AlCo$_{3}$Ge$_{2}$ (aluminum cobalt germanide) (P6/mmm) by PBEsol+DMFT → electronic heat capacity coefficient γ 15.060 mJ/(mol K²)